{"formula": "WSTe", "case": "2D sheet, two layers, parallel, S over Te", "xc": "PET-OMAD-S+D3(BJ) (machine-learned potential)", "binding energy of the two layers [J/m²]": 0.733}
{"formula": "ScGaS3", "case": "2D sheet, two layers, parallel, S over S", "xc": "PBE+D3(BJ)", "binding energy of the two layers [J/m²]": 0.233}
{"formula": "MoSTe", "case": "sheet, two layers, parallel, Te over a hollow", "xc": "PBE+D3(BJ)", "binding energy of the two layers [J/m²]": 0.596}
{"formula": "PtSe2", "case": "sheet, two layers, parallel, Se over Pt", "xc": "PBE+D3(BJ)", "binding energy of the two layers [J/m²]": 0.445}
{"formula": "GaSe", "case": "2D sheet, two layers, parallel, Se over Ga", "xc": "vdW-DF-cx", "binding energy of the two layers [J/m²]": 0.282}
{"formula": "WSSe", "case": "2D sheet, two layers, parallel, Se over a hollow", "xc": "PBE+D3(BJ)", "binding energy of the two layers [J/m²]": 0.553}
{"formula": "SnZnSe2", "case": "sheet, two layers, parallel, Se over Se", "xc": "PBE+D3", "binding energy of the two layers [J/m²]": 0.201}
{"formula": "BiSbSTe2", "case": "sheet, two layers, turned 180°, Te over Te", "xc": "PET-OMAD-S+D3(BJ) (machine-learned potential)", "binding energy of the two layers [J/m²]": 0.390}
{"formula": "Cd2AsI", "case": "2D sheet, two layers, turned 180°, I over a hollow", "xc": "PET-OMat-S+D3(BJ) (machine-learned potential)", "binding energy of the two layers [J/m²]": 0.272}
{"formula": "Bi2Se3", "case": "sheet, two layers, turned 180°, Se over Bi", "xc": "PBE+D4", "binding energy of the two layers [J/m²]": 0.361}
{"formula": "Bi2S3", "case": "2D sheet, two layers, parallel, S over Bi", "xc": "PBE+D3(BJ)", "binding energy of the two layers [J/m²]": 0.311}
{"formula": "InS", "case": "2D sheet, two layers, turned 180°, S over S", "xc": "revPBE+D3(BJ)", "binding energy of the two layers [J/m²]": 0.269}